AgAuTeSe3 (space group P21/m), S on Se's site, site 2e at 0.4 0.25 0.35, in the growth that favours it most by r²SCAN+rVV10 with HSE06 band edges => defect formation energy at mid-gap 0.14 eV
4H-carborundum, F-N pair (F_C–Nᵢ) by HSE06 (remark: F_C–N_i can rearrange into a lower defect; shallow levels aren't counted) => minimum stable defect charge q 1 e
tetragonal NdCu₄Si₂ (space group P4₂/mnm, No. 136) by r²SCAN, from the Fermi surface => ⟨ωp⟩ 3.99 eV
tetragonal Mg₃PN (space group P4/mbm, No. 127), holes by r²SCAN + SOC => thermoelectric power at 300 K and a carrier density of 1e+18 cm⁻³ 484 μV/K, thermoelectric power at 300 K and a carrier density of 1e+19 cm⁻³ 291 μV/K, thermoelectric power at 300 K and a carrier density of 1e+20 cm⁻³ 122 μV/K, thermoelectric power at 300 K and a carrier density of 1e+21 cm⁻³ 39 μV/K
glassy (SiO₂)₀.₈₉(P₂O₅)₀.₀₄₇(BaO)₀.₀₆₃ by r2SCAN (remark: a learned potential made the glass) => static relative permittivity εr 4.34
Cu₂CdGeTe₄ (001) covered by PtSn₂ (110) by r²SCAN+rVV10 (remark: this method failed a lab check: work of separation) => work of separation 0.69 J/m^2
orthorhombic MgRhIn₂ (space group Cmcm, No. 63), (001) surface plane, d_slab = 8.4 Å by HSEsol => computed Eg 0.00 eV
crystalline Ti₃VN₄/a-HfO₂ stack, interfacial oxygen 4.5 nm⁻² by r2SCAN (remark: a learned potential made the glass) => work function of the separated electrode 6.166 eV
CaPt3As (space group I4mm) by r2SCAN => As NQCC (absolute value) 51.1 MHz, max. NQR freq. (As) 25.6 MHz
monoclinic C₁₀H₁₀Cu₂O₁₂ (space group P2₁/c, No. 14) by r²SCAN+rVV10 => shortest H–O distance 0.98 Å, shortest H–C distance 1.08 Å, shortest C–O distance 1.25 Å, C–C nearest-neighbor distance 1.39 Å, shortest Cu–O distance 1.93 Å
tetragonal ordered Hf₀.₂Ti₀.₈Ir (space group P4/mmm, No. 123) by r2SCAN => shear modulus of elasticity 89.9 GPa, Young's modulus of elasticity 240 GPa, ν 0.33, theoretical density 14.4 g/cm³, bulk modulus 239 GPa, universal anisotropy index A^U 0.21
pure-silica chabazite (silicon(IV) oxide) (space group R3̄m, No. 166) by r2SCAN => theoretical density 1.51 g/cm³, decomposition energy (negative if stable) 21 meV per atom, atomisation energy per atom 6.45 eV atom⁻¹; vs expt.: SiO2 (amorphous, fused silica): density 2.21 g/cm³ (298 K); SiO2 (phase not stated): cohesive energy 6.24 eV per atom (atomization enthalpy at 298 K, from measured heats, thermochemical cycle)
tetragonal TaMo₂Cr (space group P4mm, No. 99) by r2SCAN => lightness (L*) 81, CIE a* 0.00, yellowness (b*) -1, chroma (C*ab) 1
ZrNiGa (space group P63/mmc) by PET-OMat-S (machine-learned potential) => G_Hill 42.59 GPa, E_VRH 114.8 GPa, elastic constant C11 215.4 GPa, elastic constant C12 111.8 GPa, elastic constant C13 106.1 GPa, elastic constant C33 120.4 GPa
monoclinic ordered Tl₂Cd₀.₅Hg₀.₅Se₂ (space group P2/m, No. 10) by PET-MAD-S 1.6 (machine-learned potential) => average volume per atom 30.9 A^3/atom
monoclinic InAlGaAs₂P (space group Cm, No. 8) by LDA (remark: doubtful: it includes the strain energy of another functional's geometry) => mixing energy relative to InAl₂As₂P and InGa₂As₂P in the P3m1 structure 1.865 meV per atom
Ce4SiBr6 (space group Pbam) by r²SCAN+U => density of electronic states at εF 0.31 per eV per atom
Cs3Pm2ErTe6 (space group C2/m) by r²SCAN+rVV10 shifted to the HSE06 gap (remark: 4f levels left out) => computed absorption onset relative to the band gap 0.82 eV, lowest photon energy with direct absorption coefficient α_dir ≥ 10 μm⁻¹ 2.79 eV, α at 589 nm (direct transitions only) 0.00 per μm, ideal solar cell efficiency for a 0.5 μm thick absorber with direct absorption only 6.0 %
rhombohedral BiSiTe₃ (space group R3̄, No. 148) by r²SCAN+rVV10 => formation energy relative to the convex hull 0.0 meV per atom, atomisation energy per atom 3.20 eV atom⁻¹, theoretical density 6.12 g/cm³, formation energy per atom including spin-orbit coupling -0.176 eV atom⁻¹
rhombohedral Ag₆Al (space group R3̄, No. 148) by r2SCAN => lightness (L*) 93, CIE a* -2, yellowness (b*) 21, chroma (C*ab) 21
trigonal Ba₆Ru₃O₁₄ (space group P3, No. 143) by r2SCAN => average volume per atom 17.9 A^3/atom
tetragonal KGdTe₄ (space group P4/nbm, No. 125), 600 K by r²SCAN+rVV10 => lattice thermal conductivity along the a axis 0.99 W/mK, lattice thermal conductivity along the b axis 0.99 W/mK, c-axis phonon thermal conductivity kph 0.35 W/mK
cubic Co₄SnS₈ (space group F4̄3m, No. 216) by r2SCAN => static dielectric constant ε0 14.1
trigonal VReS₃Se (space group P3m1, No. 156) by PET-OMat-S (machine-learned potential) (remark: doubtful: it includes the strain energy of another functional's geometry) => formation energy -0.54 eV atom⁻¹